DFT results

cubic Ba$_{2}$AlTaO$_{6}$ in Fm$\bar{3}$m, cubic, free holes | r2SCAN with spin–orbit coupling | Seebeck coefficient at 600 K (doping 1e+18 per cm³): 819 μV/K | Seebeck coefficient at 600 K (doping 1e+19 per cm³): 621 μV/K | Seebeck coefficient at 600 K (doping 1e+20 per cm³): 423 μV/K | Seebeck coefficient at 600 K (doping 1e+21 per cm³): 228 μV/K
hexagonal SmCuPb in P6$_{3}$mc, hexagonal, negative charge carriers (e⁻) | r2SCAN with spin–orbit coupling (remark: The undoped crystal's own electrons and holes change the coefficient by 10 μV/K or more up to 10²¹ per cm³ at 300 K, up to 10²¹ at 600 K and up to 10²¹ at 900 K, and the second set's often at heavier doping and lower temperature too. Those values hang on the overlap, and on giving electrons and holes the same relaxation time. r2SCAN can close a real gap. In the DFT code and without spin-orbit coupling, HSE06 gives these bands no gap) | Seebeck coefficient at 600 K (doping 1e+18 per cm³): -31 μV/K | Seebeck coefficient at 600 K (doping 1e+19 per cm³): -32 μV/K | Seebeck coefficient at 600 K (doping 1e+20 per cm³): -34 μV/K | Seebeck coefficient at 600 K (doping 1e+21 per cm³): -39 μV/K
orthorhombic MgCd$_{2}$S$_{3}$ in Imm2, orthorhombic, free holes | HSE06 with spin–orbit coupling | Seebeck coefficient at 600 K (doping 1e+18 per cm³): 695 μV/K | Seebeck coefficient at 600 K (doping 1e+19 per cm³): 497 μV/K | Seebeck coefficient at 600 K (doping 1e+20 per cm³): 306 μV/K | Seebeck coefficient at 600 K (doping 1e+21 per cm³): 140 μV/K
HfZrO4 in P-4m2, holes | r2SCAN with spin–orbit coupling | Seebeck coefficient at 600 K (doping 1e+18 per cm³): 867 μV/K | Seebeck coefficient at 600 K (doping 1e+19 per cm³): 668 μV/K | Seebeck coefficient at 600 K (doping 1e+20 per cm³): 470 μV/K | Seebeck coefficient at 600 K (doping 1e+21 per cm³): 275 μV/K
HgZn2Se3 in Cc, electrons | HSE06 with spin–orbit coupling | Seebeck coefficient at 600 K (doping 1e+18 per cm³): -298 μV/K | Seebeck coefficient at 600 K (doping 1e+19 per cm³): -127 μV/K
rhombohedral Ba$_{2}$MgB$_{6}$O$_{12}$ in R$\bar{3}$, rhombohedral, free holes | r2SCAN with spin–orbit coupling | Seebeck coefficient at 600 K (doping 1e+18 per cm³): 775 μV/K | Seebeck coefficient at 600 K (doping 1e+19 per cm³): 577 μV/K | Seebeck coefficient at 600 K (doping 1e+20 per cm³): 378 μV/K | Seebeck coefficient at 600 K (doping 1e+21 per cm³): 177 μV/K
tetragonal LaYO$_{2}$Te in I4mm, tetragonal, negative charge carriers (e⁻) | HSE06 with spin–orbit coupling | Seebeck coefficient at 600 K (doping 1e+18 per cm³): -726 μV/K | Seebeck coefficient at 600 K (doping 1e+19 per cm³): -528 μV/K | Seebeck coefficient at 600 K (doping 1e+20 per cm³): -329 μV/K | Seebeck coefficient at 600 K (doping 1e+21 per cm³): -126 μV/K
monoclinic Li$_{2}$BeSiO$_{4}$ in Pc, monoclinic, free holes | HSE06 with spin–orbit coupling | Seebeck coefficient at 600 K (doping 1e+18 per cm³): 792 μV/K | Seebeck coefficient at 600 K (doping 1e+19 per cm³): 593 μV/K | Seebeck coefficient at 600 K (doping 1e+20 per cm³): 397 μV/K | Seebeck coefficient at 600 K (doping 1e+21 per cm³): 212 μV/K